First-principles data

B3LYP gives Sr2SnH8 (space group C2/m, no. 12) a computed band-gap energy of 3.67 eV.
HSE predicts that Zn replacing Ga (Zn(Ga)) (5-fold site) in La2Cu4Ga3Sn (space group C222, no. 21) (substituted fraction x = 1/9) has a N(E) within ~0.4 eV of EF of 0.439 states/eV per atom.
r²SCAN+rVV10 predicts that Tl2RuBr6 (space group P4/mnc, no. 128) has a formation energy per atom of -0.68 eV/atom.
r²SCAN+rVV10 gives bilayer HfTe3 (remark: this method failed a lab check: work of separation) an interfacial work of separation of 0.381 J/m2.
r²SCAN+U gives Cu3TiO4 (space group P21/c, no. 14) an n-type DOS effective mass of 9.2 mₑ, a conduction band effective density of states Nc at 300 K of 7e+20 cm⁻³, an energy separation to the next conduction band of the same spin of 0.00 eV, a hole mass of 3.0 mₑ, a mdh* of 6.1 mₑ and a hole effective density of states (Nv) at 300 K of 3.8e+20 cm⁻³.
r²SCAN gives Ta4Nb4Mo3 (space group C2/m, no. 12) an optical dielectric constant (real part, 633 nm) of -2.6 and an imaginary part of the relative permittivity at 633 nm of 23.
r²SCAN with HSE06 band edges predicts that Be on the Si site (Be(Si)) in BeSiAsP (space group I212121, no. 24) (remark: further charges may be stable) has a number of unpaired electrons (q = -1) of 1 and a number of unpaired electrons (q = -2) of 0.00.
r²SCAN gives NbNi9Al2 (space group P4/mmm, no. 123) a number of 4d electrons per niobium atom in filled states of 4.4, a normalized first moment of the occupied Nb 4d projected density of states about EF of -3.59 eV, a number of 3d electrons per nickel atom in filled states of 8.9, a normalized first moment of the occupied Ni 3d projected density of states about EF of -2.08 eV, a number of 3p electrons per aluminum atom in filled states of 2.4 and a normalized first moment of the occupied Al 3p projected density of states about EF of -4.30 eV.